Calculated properties

r2SCAN+rVV10 gives LiTlZn2S4 [I-4] a total magnetic moment per formula unit of 0.00 μB.
r2SCAN+rVV10 predicts that K₂TaNbO₆ [R3m] has a total spin moment per formula unit of 0.00 μB.